Calculated properties

When Sn4RuP4 [P1] is calculated with PET-MAD-S 1.6 (machine-learned potential), the unit-cell volume (Z = 1) is 199.7 Å³.
When NiPd [P-6m2, no. 187] is calculated with DFT (PBE), the unit cell volume (Z = 1) is 26.81 Å³.
We ran r2SCAN meta-GGA on ScRh3H4 [P-43m] and found that its conventional cell volume (Z = 1) is 74.08 Å³.
When Pb2ZrSnO6 [Pmm2] is calculated with DFT (PBE), the unit cell volume is 146.2 Å³ and the number of formula units Z is 1.
We ran DFT (PBEsol) on AlGaN2 [Pmc21, no. 26] and found that its conventional cell volume is 87.36 Å³, its number of formula units Z is 2 and its volume per atom is 10.92 Å³.
When germanium antimonide (GeSb) [F-43m, no. 216] is calculated with MACE-MPA-0 (machine-learned potential), the conventional cell volume (Z = 4) is 268.7 Å³.
When Zr2B [C2/m, no. 12] is calculated with HSE06 hybrid DFT, the unit cell volume is 202.5 Å³, the number of atoms in the cell is 12 and the volume per atom is 16.88 Å³.
We ran r2SCAN+rVV10 on AuAsSe [Cm, no. 8] and found that its volume of the unit cell is 134.6 Å³ and its number of atoms in the cell is 6.
We ran r2SCAN meta-GGA on palladium diphosphide (PdP2) [I-42d, no. 122] and found that its cell volume is 201.5 Å³ and its number of formula units Z is 4.
When α-titanium [P63/mmc, no. 194] is calculated with DFT (PBEsol), the cell volume (2 atoms) is 33.26 Å³ and the volume per atom is 16.63 Å³.
When GaAl2ScO6 [R3, no. 146] is calculated with MACE-MPA-0 (machine-learned potential), the volume of the unit cell (hexagonal axes, Z = 3) is 293.9 Å³.
We ran PET-MAD-S 1.6 (machine-learned potential) on Sn4SeS3 [Pm, no. 6] and found that its volume of the unit cell is 206.7 Å³ and its number of atoms in the cell is 8.
We ran DFT (PBEsol) on Be2Ni2Si [P3m1, no. 156] and found that its cell volume V (Z = 1) is 52.20 Å³ and its volume per atom is 10.44 Å³.
We ran vdW-DF3-opt2 on In3GaAlN5 [R3m] and found that its unit cell volume (hexagonal axes) is 414.3 Å³, its number of atoms in the cell is 30 and its volume per atom is 13.81 Å³.
When 3R-MoSe2 [R3m] is calculated with rev-vdW-DF2, the unit cell volume (hexagonal axes) is 184.9 Å³ and the number of formula units Z is 3.
When Re2VTa [P2/m, no. 10] is calculated with DFT (PBE), the cell volume V (4 atoms) is 61.26 Å³.